Computed values

Q: What does DFT-r2SCAN give for iron palladium antimonide (FePd$_{12}$Sb$_{3}$) (P4/mmm)?
A: The magnetisation is 0.19 T and the spin polarisation at Fermi level is -39 %.

Task: estimate the DFT-r2SCAN result for erbium iron germanide (Er$_{9}$Fe$_{10}$Ge$_{10}$) (Immm) (remark: 4f moments left out).
Answer: net moment 0.0 μB per atom